With DFT (r2SCAN), we obtain for CaNbNi10 [Pmmm] a magnetic moment per formula unit of 3.7 μB.

With DFT (r2SCAN), we obtain for GdYH2O2 [I-42d] a total spin moment of 0.00 μB/formula unit.

Calculations on NpB2Si [R-3m] with DFT (LDA) (remark: another spin order may be lower) yield a net magnetic moment of 3.32 μB per formula unit.

With DFT (r2SCAN), we obtain for K4Ag2Te3 [Cmcm] a magnetic moment per formula unit of 0.00 μB.

With r2SCAN+U, we obtain for Ba3La7Cr7Ti3O30 [P1] a magnetic moment per formula unit of 3.0 μB.

With DFT (r2SCAN), we obtain for La4FeCo2NiSi4 [P-42m] a net moment per formula unit of 1.07 μB.

With DFT (r2SCAN), we obtain for NiZn3Fe8O16 [Pmm2] (remark: another spin order may be lower) a magnetic moment of 1.99 μB/formula unit.

With WC, we obtain for cubic GdNiSb (remark: other calculations of this phase find no net moment) a net moment per formula unit of 7.00 μB.

With DFT (r2SCAN), we obtain for LaIr [Cmcm] a magnetic moment per formula unit of 0.00 μB.

Calculations on Ce2RuCN2 [Immm] with DFT (r2SCAN) yield a magnetic moment of 0.00 μB/formula unit.

Calculations on LuTe3 [P-1] with r2SCAN+rVV10 yield a total magnetic moment of 0.00 μB/formula unit.

With hybrid DFT (HSE06), we obtain for Ba2SrIn2O6 [I4/mmm] a magnetic moment per formula unit of 0.00 μB.

Calculations on PbPt2I6 [I4/mcm] with r2SCAN+rVV10 yield a net moment per formula unit of 0.00 μB.

Calculations on Y2AcS4 [Cmcm] with DFT-PBEsol yield a magnetic moment per formula unit of 0.00 μB.

Calculations on TiTaO4 [Pmn21] with DFT-PBE yield a net moment per formula unit of 0.49 μB.

Calculations on Ti3W2Mo4C9 [R-3m] with DFT (r2SCAN) yield a magnetic moment of 0.00 μB per formula unit.